DFT results

Crystal & Symmetry & Functional & Unit-cell volume (Z = 2) [Å³] \\
\hline
Mo₃TaS₈ & Imm2 & r2SCAN+D3(BJ) & 436.6 \\